Simulation summary

When Sb_Sn in AlSnSbO6 (space group P-31c) (growth conditions most conducive to defect formation) is calculated with r2SCAN with HSE06 band edges (remark: further charges may be stable), the defect formation energy of the +1 charge state for EF at the valence band edge is -2.60 eV and the defect formation energy of the -1 charge state for EF at the valence band edge is 4.53 eV.

When Ag6Mo2O7ClF3 (space group P3m1) is calculated with r²SCAN, the average on-site IFC (Ag) is 49 N/m, the average on-site IFC (Mo) is 801 N/m, the average on-site IFC (O) is 221 N/m, the average on-site IFC (Cl) is 63 N/m and the average on-site IFC (F) is 86 N/m.

We ran r2SCAN+rVV10 on NaCd2InTe4 (space group I-42m) and found that its energy above the hull (EAH) is 27 meV per atom, its crystal binding energy relative to isolated atoms is 2.65 eV per atom, its crystal density is 5.03 g cm⁻³ and its energy of formation including the spin-orbit interaction is -0.590 eV per atom.

When Ca3AlO (space group Pm-3m) (uniaxial strain ε = +1% along [110]) is calculated with HSE, the density of states within about 0.2 eV of the Fermi energy is 0.505 states/eV per atom.